r²SCAN run on cubic Ag3NbS4 (P-43m, #215) finished: calculated lowest direct bandgap = 2.19 eV
r²SCAN run on orthorhombic KNaCa2H6 (Pmc21, #26) finished: cell volume per atom = 16.2 Å^3/atom
PBEsol run on SnSiO4 (Cmmm), +1.6% uniaxial strain along [100] finished: calculated bandgap energy = 1.93 eV
SevenNet-0 (machine-learned potential) run on Hf3ZrO8 (Immm) finished: E_form = -3.51 eV per atom
r²SCAN+rVV10 run on cubic LiSr2CuH6 (Fm-3m, #225) finished: frequency of the highest optical mode at q = 0 neglecting LO–TO splitting = 1285 cm⁻¹
PBE+D3(BJ) run on tetragonal CdTeMoO6 (P-421m, #113), ultrathin sheet, 2-layer stack finished: cleaving energy = 0.53 J/m^2
a calculation of effective masses (r²SCAN on HSE06's structure, without spin-orbit coupling) run on Ba2CaMoO6 (Fm-3m) finished: mean hole effective mass m_h* = 2.52 m0, conduction-band density of states effective mass = 2.22 m0, minimum directional electron effective mass = 0.93 m0, electron effective mass in the heaviest direction = 0.93 m0, CB to CB+1 separation ΔE at the CBM k-point = 1.12 eV, hole density-of-states effective mass = 8.07 m0
PBE run on rhombohedral Li5Tl2 (R-3m, #166) finished: E_form = -0.24 eV per atom
PBEsol run on monteponite (CdO), (111)-plane biaxial strain: +1.5% finished: calculated bandgap energy = 0.00 eV; vs experiment: unstrained CdO (Fm-3m): optical gap 2.2 eV
SevenNet-l3i5 (machine-learned potential) run on GaInSb2 (C222) finished: cell volume per atom = 26.2 Å^3/atom
r²SCAN+rVV10 run on monoclinic K2TlAsS3 (Cm, #8) finished: cell volume per atom = 27.1 Å^3/atom
r²SCAN run on T′-phase La2CuO4 (remark: the magnetic order is undecided) finished: magnetic moment = 0.02 μ_B/atom
LDA run on hexagonal Ti (P6/mmm, #191), +1% uniaxial deformation along [1-100] finished: density of states within about 0.2 eV of the Fermi energy = 0.985 states/eV per atom, ⟨v_F⟩ = 2.376 10⁵ m/s, E_strain = 0.543 meV/atom, uniaxial tensile stress (negative in compression) = 1.510 GPa
r²SCAN run on orthorhombic Cu(OH)F (P212121, #19) finished: maximum local magnetic moment = 0.70 μ_B, magnetic polarization J = 0.00 T, min(E_non-FM) − E_FM = -19 meV per magnetic atom
PBEsol run on tetragonal Os2Al3 (I4/mmm, #139) finished: electron-phonon resistivity at 300 K = 14.2 μΩ cm
PBE run on Nb4BPTe2 (P-3m1), -0.75% biaxial strain in the (0001) plane finished: lattice parameter a = 3.580 Å, unit cell dimension c = 12.97 Å, density = 7.710 g/cm^3, average nearest-neighbor distance ⟨d_NN⟩ = 2.508 Å, shortest P–neighbor distance in the first coordination shell = 2.420 Å, maximum first-shell bond length around phosphorus = 2.420 Å
r²SCAN run on rhombohedral CoZnGa3 (R-3m, #166) finished: bulk modulus = 88 GPa
a thermal average over PBEsol's bands (fitted to HSE06's, with spin-orbit coupling) run on cubic ZnSe finished: valence-band conductivity effective mass based on HSE06 bands = 0.664 m0
the free ion's multiplets run on orthorhombic UCoSi2 (Cmcm, #63) finished: 300 K effective moment of the f-block ion in the free-ion limit = 3.7 μ_B
r²SCAN+D4 run on rhombohedral Sb2Te3 (R-3m) finished: density = 6.28 g/cm^3; vs experiment: density 6.49 g/cm³
r²SCAN run on Y2TeI4 (C2/m) finished: magnetic moment = 0.00 μ_B/atom
PBE run on Mn4Fe2BeSi2 (Amm2) finished: density = 6.54 g/cm^3, formation energy ΔE_cp relative to the most competing phases = 138 meV/atom, cohesive energy E_c = 4.46 eV per atom, total DOS at the Fermi energy = 0.77 per eV per atom
r²SCAN run on Ba3AlP3 (Cmce) finished: magnetic moment = 0.00 μ_B/atom
HSE06 run on rhombohedral InSiS (R-3m, #166) finished: magnetic moment = 0.00 μ_B/atom
PBE+D3(BJ) run on trigonal SiC (P3m1, #156), (0001)-plane biaxial strain: -0.75% finished: E_strain = 2.138 meV/atom, mean in-plane stress σ_∥ (positive = tensile) = -4.350 GPa
r²SCAN run on cubic CoBe2Al (Fm-3m, #225) (remark: the magnetic order is undecided) finished: magnetic moment = 0.00 μ_B/atom
r²SCAN+U run on triclinic Na3NiF6 (P-1, #2) finished: maximum local magnetic moment = 0.90 μ_B, magnetic polarization J = 0.10 T, min(E_non-FM) − E_FM = 0.0 meV per magnetic atom
PBE run on T′-La2PdO4 (I4/mmm, #139) finished: G = 46 GPa, Young's modulus E = 124 GPa
DD-r²SCANH with spin-orbit coupling run on monoclinic ZrNF (P21/c, #14) finished: DD-r²SCANH direct–fundamental gap difference E_g,dir − E_g = 0.47 eV
PBE run on cubic YRh3C (Pm-3m, #221) finished: magnetic moment = 0.00 μ_B/atom
PBE+D3(BJ) run on rhombohedral BiI3 (R-3, #148), ultrathin sheet, 1L finished: cleaving energy = 0.21 J/m^2
r²SCAN+U run on rhombohedral NiReF6 (R-3, #148) finished: cell volume per atom = 12.5 Å^3/atom